According to r²SCAN, Hf3Ni3Pb2Bi (Imm2) has a unit cell volume (Z = 2) of 352.8 Å³ and a volume per atom of 19.60 Å³.